## rhombohedral InGaSe₂ in R3m, No. 160, light: sun, lifetime: 1, gap: HSE06, bands: semilocal
AMSET (on r2SCAN's bands) results
mobility of electrons in the cell: 603.5 cm²/(V s)
mobility of holes in the cell: 107.3 cm²/(V s)